Q: What does r2SCAN+rVV10 give for GaN(110) [F-43m] on CdZnTe2(100) [P-4m2] [zincblende (110)]?
A: The work of separation per unit area is 0.957 J/m^2, the minimum interfacial distance is 2.02 Å and the interface dipole (ID) is -0.0364 eV.

Task: estimate the r2SCAN+rVV10 result for SrAg2SnSeS3 (space group P1) (at 300 K).
Answer: single-grain lattice thermal conductivity κl (a axis, 100 nm grain) 0.47 W/(m·K), intragrain lattice thermal conductivity along b for a grain size of 100 nm 0.47 W/(m·K) and phonon thermal conductivity in the c direction inside one 100 nm grain 0.52 W/(m·K)

Q: What does HSE06 + spin-orbit coupling give for holes in LuCuO2 (space group R-3m)?
A: The highest power factor normalised by the relaxation time at 300 K is 36 ×10¹⁰ W/(m K² s), the highest power factor normalised by the relaxation time at 600 K is 72 ×10¹⁰ W/(m K² s) and the highest power factor normalised by the relaxation time at 900 K is 98 ×10¹⁰ W/(m K² s).

Q: What does r2SCAN with HSE06 band edges give for a bismuth vacancy (Vac_Bi) in tetragonal scheelite BiVO4 (under the most favorable growth conditions for the defect) (remark: further charges may be stable)?
A: The midgap formation energy is 1.78 eV.

Task: estimate the r2SCAN+rVV10 result for the Al(100)/1L Bi2Te3 junction.
Answer: Wad (unrelaxed) 0.471 J/m^2, vertical separation dz at the interface 2.869 Å, contact work function 4.378 eV and vacuum level change (sheet-covered minus bare surface) 0.027 eV

Task: estimate the r2SCAN meta-GGA result for Pt8Al2Ge (space group C2/m).
Answer: Ge 4p PDOS per atom integrated over occupied states 2.8 and DOS-weighted average of E − EF over occupied Ge 4p states -5.17 eV

Task: estimate the r2SCAN meta-GGA result for cubic Laves phase TaBe2.
Answer: electric field gradient Vzz at Ta 0.00 ×10²¹ V/m², electric field gradient Vzz at Be 0.39 ×10²¹ V/m², electric field gradient asymmetry η at the beryllium nucleus 0.00, absolute value of the nuclear quadrupole coupling constant of beryllium 0.503 MHz and highest NQR transition frequency for Be 0.251 MHz

Q: What does r2SCAN-L give for CaLaPdAg (space group F-43m)?
A: The electronic density of states near the Fermi level (within about 0.2 eV) is 0.670 states/eV per atom and the avg. Fermi velocity vF is 5.031 10⁵ m/s.

Task: estimate the r2SCAN meta-GGA result for a neutral nickel vacancy (V_Ni) in Y5Ni2As (space group Fmmm) (32-atom supercell, elemental reference states).
Answer: formation energy E_f 1.50 eV

Q: What does r2SCAN with HSE06 band edges give for Si on Ga's site in Sr3Ga2P4 (space group C2/c) (in the growth that favours it most)?
A: The midgap formation energy is 0.54 eV.

Q: What does SevenNet-0 (machine-learned potential) give for CdZn3TeSSe2 (space group Amm2)?
A: The lowest optical-branch frequency at the BZ center (negative for an imaginary mode) is 29.92 cm^-1.

Q: What does r2SCAN meta-GGA give for the (001) surface of TiFeP (space group Pnma) (ending in Ti over P)?
A: The surface formation energy is 2.29 J/m^2.

Q: What does DFT-LDA give for a two-dimensional (2D) nanosheet of 4H-AgI (space group P63mc) (4 monolayers)?
A: The conduction band minimum below the vacuum level is 4.41 eV.

Task: estimate the the Boltzmann equation for a metal (r2SCAN, scaled by Ziman's formula, with PBEsol's spin-orbit correction) result for TaVWRe (space group F-43m) (spin-orbit: if heavy).
Answer: r2SCAN Ziman electron-phonon resistivity at 77 K, SOC-corrected where applicable 0.70 μΩ-cm

Q: What does PET-OMat-S (machine-learned potential) give for LiSbSe2 (space group R-3m) (on the lattice of InSbSe2)?
A: The elastic tensor component C44 is 2.76 GPa, the ν_VRH is 0.309, the polycrystalline longitudinal elastic wave velocity vl is 2.459 km/s, the transverse elastic wave velocity in the polycrystal is 1.292 km/s and the θD^el is 141.5 K.

Task: estimate the r2SCAN+rVV10 result for EuI2 (space group Pnma).
Answer: Eu atomic magnetic moment μ(Eu) 6.94 μ_B

Q: What does r2SCAN meta-GGA give for a statistically disordered mixed crystal of Sc1.792In0.208O3 (space group Ia-3)?
A: The ΔE_mix is 9.8 meV/atom, the mixing enthalpy interaction parameter is 0.262 eV per shared site, the mass per unit volume is 4.21 g/cm^3 and the relative volume deviation from Vegard's law is 0.1 %.

Measurements on GaSbO4 (tetragonal, P42/mnm) find a density of 6.57 g/cm³.
Task: estimate the r2SCAN meta-GGA result for GaSbO4 (space group Cmmm).
Answer: shear modulus 110 GPa, Young's modulus E 281 GPa, lateral contraction ratio ν 0.28, mass per unit volume 6.56 g/cm^3, inverse volume compressibility 200 GPa and universal anisotropy factor AU 1.4

Task: estimate the r2SCAN meta-GGA result for Rb2KOsO4 (space group I4/mmm).
Answer: O 2p PDOS per atom integrated over occupied states 4.9 and O 2p-band center vs. VBM (occupied states) -3.72 eV

Task: estimate the HSE06 hybrid DFT result for CaAl2S4 (space group I422) (uniaxial strain ε = -1.6% along [100]).
Answer: effective mass of electrons 0.45 m_e

Task: estimate the GGA-PBEsol result for Na2Al2P2S (space group C2/m).
Answer: formation energy per atom -0.72 eV/atom

Task: estimate the LDA (VWN) result for MnFeGe (space group Pmmn) (at p = 8 GPa).
Answer: magnetic moment 1.56 μ_B/atom

Q: What does r2SCAN with HSE06 band edges give for interstitial Cu in UO3 (space group Pm-3m) (in equilibrium with the phases into which the crystal would decompose) (remark: further charges may be stable; The perfect crystal gains by a distortion that a defect or a carrier set off in another calculation, so it is probably unstable at 0 K, and these numbers are for the undistorted form)?
A: The formation energy at the VBM for charge state +3 is -4.25 eV and the formation energy at the VBM for charge state +2 is -3.22 eV.

Q: What does r2SCAN meta-GGA give for Au8Sn (space group Immm)?
A: The Au 5d PDOS per atom integrated over occupied states is 9.8, the DOS-weighted average of E − EF over occupied Au 5d states is -4.46 eV, the Sn 5s PDOS per atom integrated over occupied states is 1.7, the DOS-weighted average of E − EF over occupied Sn 5s states is -7.52 eV, the Sn 5p PDOS per atom integrated over occupied states is 2.9 and the DOS-weighted average of E − EF over occupied Sn 5p states is -4.38 eV.